formula, space group, method, unit cell volume [Å³], number of atoms in the cell
BaThAu2Sb2, P-6m2, PBEsol, 167.2, 6